- SrIrPdGaSn (space group P4/nmm): r2SCAN formation energy per atom -0.66 eV atom⁻¹
- cubic ZnS(100)/Cu3NbS4(100), coincidence cell 2: r2SCAN+rVV10 with HSE06 band edges valence band offset (film relative to the substrate) 0.372 eV, conduction band offset (film relative to the substrate) 1.20 eV